First-principles data

Formula & Symmetry & System & Functional & Remark & Surface energy per unit area [J m⁻²] \\
\hline
tantalum nitride (Ta$_{5}$N$_{6}$) & P6$_{3}$/mcm & (20$\bar{2}$3) surface & GGA-PBEsol & - & 2.4 \\
strontium copper manganese germanide (SrCuMnGe$_{2}$) & I$\bar{4}$m2 & (100) surface, 6.3 Å film & r²SCAN & doubtful: it includes the strain energy of another functional's geometry & 1.2 \\
MgZn3Te4 & P3m1 & (11-20) surface, 10.8 Å film & r2SCAN+rVV10 & doubtful: it includes the strain energy of another functional's geometry & 0.4 \\
tantalum nickel arsenide (Ta$_{2}$NiAs) & P2$_{1}$/m & (100) surface, no spin & r²SCAN & - & 1.9 \\
CdSnS2 & P63mc & (11-20) surface, 4.0 Å film & GGA-PBEsol & - & 0.2 \\
RbCuBr2 & Cmcm & (150) surface & r2SCAN+rVV10 & - & 0.2 \\
RuB & I41md & (001) surface & r²SCAN & - & 2.3 \\
TiW$_{2}$Al intermetallic & Fm$\bar{3}$m & (100) surface & r²SCAN & - & 1.7 \\
Ca$_{2}$Mg$_{3}$La intermetallic & P4/mmm & (110) surface, 11.0 Å film & r²SCAN & - & 0.7 \\
MgGa4Se7 & Imm2 & (011) surface & r²SCAN & - & 0.4 \\
actinium magnesium oxide (Ac$_{2}$MgO$_{4}$) & I4/mmm & (110) surface & r²SCAN & - & 1.2 \\
C1 Si7 & P$\bar{4}$3m & (310) surface & r²SCAN & - & 1.3 \\
beta-copper(II) pyrovanadate & - & (111) surface & r²SCAN & - & 0.6 \\
BaAu & Pnma & (100) surface, ending in Ba over Au & r²SCAN & - & 0.6 \\
CrMn$_{2}$Ni intermetallic & Fm$\bar{3}$m & (110) surface, 6.0 Å film & GGA-PBEsol & doubtful & 2.4 \\
Zr$_{4}$NiBi$_{2}$ intermetallic & I4/mcm & (101) surface, 11.5 Å film & vdW-DF3-opt2 & doubtful: it includes the strain energy of another functional's geometry & 1.6 \\
C5 Ge1 Si4 & I$\bar{4}$ & (312) surface & r²SCAN & may be polar & 3.1 \\
O8 Pd1 S2 & C2/m & (010) surface, outermost layer 2 O, subsurface PdS$_{2}$O$_{4}$ & r2SCAN+rVV10 & - & 0.1 \\
TaWMo$_{2}$ intermetallic & Imm2 & (010) surface, 6.7 Å film & HISS & doubtful: it includes the strain energy of another functional's geometry & 3.7 \\
chromium gallium germanide (Cr$_{6}$GaGe) & Pm$\bar{3}$ & (211) surface & r²SCAN & - & 1.6 \\
nickel(II) sulfate & Cmcm & (001) surface, outermost layer a half-occupied layer of Ni, subsurface O & r2SCAN+U & - & 0.9 \\
orthorhombic strontium hydride & - & (100) surface, outermost layer H, subsurface H and Sr & r²SCAN & - & 0.5 \\
neodymium protactinium carbide (NdPaC$_{2}$) & P2/m & (001) surface & r²SCAN & - & 1.3 \\
Ca8Mn15CoP16 & P1 & (201) surface & r²SCAN & may be polar & 1.1 \\